* beta-CdP2 (space group P43212), N on P's site, site 8b at 0.02 0.02 0.63, in the growth that favours it most: r²SCAN with HSE06 band edges formation energy with Fermi level in mid gap 1.80 eV
* LiNbO3-type ZnSnO3 (space group R3c), Li on Zn's site, in the growth that favours it most: r²SCAN with HSE06 band edges formation energy with Fermi level in mid gap 1.14 eV
* Cu2ZnSnSe3S (space group P1), S monovacancy, under the most favorable growth conditions for the defect: r²SCAN with HSE06 band edges (remark: further charges may be stable) formation energy with Fermi level in mid gap 1.25 eV
* Li8N2Se (space group I41md), interstitial H atom, under the most favorable growth conditions for the defect: r²SCAN with HSE06 band edges formation energy with Fermi level in mid gap 0.25 eV
* BeSeO3·H2O (space group P212121), S-on-O substitution, 4a site (0.21, 0.83, 0.88), most favorable growth conditions for the defect: r²SCAN with HSE06 band edges formation energy with Fermi level in mid gap 4.13 eV
* MgCd2Te3 (space group Cc), Ni-on-Mg substitution, under the most favorable growth conditions for the defect: r²SCAN+rVV10 with HSE06 band edges formation energy with Fermi level in mid gap 0.81 eV
* ordered MgSe0.75S0.25 (space group Pmn21), Al-on-Mg substitution, 2a site (0, 0.83, 0.48), most favorable growth conditions for the defect: r²SCAN+rVV10 with HSE06 band edges (remark: further charges may be stable) formation energy with Fermi level in mid gap -0.42 eV
* Pb(OH)I (space group Pnma), Cl on O's site, in equilibrium with the phases into which the crystal would decompose: r²SCAN with HSE06 band edges formation energy with Fermi level in mid gap 2.35 eV
* LiMg2RuH7 (space group P63/mmc), Cu-on-Mg substitution, in equilibrium with the competing phases the host would decompose into: r²SCAN with HSE06 band edges (remark: further charges may be stable) formation energy with Fermi level in mid gap 2.35 eV
* Hf2N2S (space group P-3m1), S vacancy, in the growth that favours it most: r²SCAN with HSE06 band edges (remark: further charges may be stable) formation energy with Fermi level in mid gap 0.96 eV
* sphene (calcium titanium silicate) (space group C2/c), La-on-Ca substitution, under the most favorable growth conditions for the defect: r²SCAN with HSE06 band edges (remark: further charges may be stable) formation energy with Fermi level in mid gap -1.66 eV
* ordered Mg0.75Hg0.25Se (space group P-43m), N-on-Se substitution, under the most favorable growth conditions for the defect: r²SCAN+rVV10 with HSE06 band edges (remark: further charges may be stable) formation energy with Fermi level in mid gap 3.28 eV
* bismuth oxyiodate (BiO(IO3)) (space group Pca21), native Bi interstitial, in equilibrium with the competing phases the host would decompose into: r²SCAN+rVV10 with HSE06 band edges formation energy with Fermi level in mid gap 4.84 eV
* Rb2Hg3S4 (space group Ibam), S monovacancy, under the most favorable growth conditions for the defect: r²SCAN+rVV10 with HSE06 band edges formation energy with Fermi level in mid gap 0.55 eV
* Ba3(BO3)P (space group P63/mmc), O on the P site, under the most favorable growth conditions for the defect: r²SCAN with HSE06 band edges formation energy with Fermi level in mid gap 1.41 eV
* ZnBe3Te4 (space group P-43m), N-on-Te substitution, under the most favorable growth conditions for the defect: r²SCAN with HSE06 band edges formation energy with Fermi level in mid gap 1.98 eV